Simulation summary

According to r²SCAN+SOC, cesium actinium lanthanum selenide (Cs$_{2}$AcLaSe$_{4}$) (space group P2/m) has a volume of the conventional unit cell (Z = 1) of 301.9 Å³.
According to OFR2, HfZrGe2As2 (space group P4mm) has a volume of the conventional unit cell of 110.1 Å³, a number of formula units Z of 1 and a volume per atom of 18.35 Å³.
At the r²SCAN+rVV10 level, CsK2AcCl6 (space group P21/c) shows a volume of the conventional unit cell of 720.4 Å³ and a number of formula units Z of 2.
According to DFT (r2SCAN), KCrUO$_{6}$(NO$_{3}$) (space group P2$_{1}$/c) has a volume of the conventional unit cell of 846.6 Å³ and a number of formula units Z of 4.
At the r²SCAN+SOC level, BeCu2SnS4 (space group I-42m) shows a volume of the conventional unit cell of 292.9 Å³ and a number of atoms in the cell of 16.
At the DFT (LDA) level, Ba$_{2}$SiSe$_{5}$ (space group Cm) shows a volume of the conventional unit cell of 457.7 Å³ and a number of formula units Z of 2.
According to DFT (PBEsol), yttrium aluminum nitride (YAl$_{3}$N$_{4}$) (space group Pmm2) has a volume of the conventional unit cell of 95.87 Å³ and a number of formula units Z of 1.
At the DFT (r2SCAN) level, titanium zinc carbide (Ti$_{3}$ZnC) (space group P6$_{3}$/mmc) shows a volume of the conventional unit cell of 140.0 Å³, a number of atoms in the cell of 10 and a volume per atom of 14.00 Å³.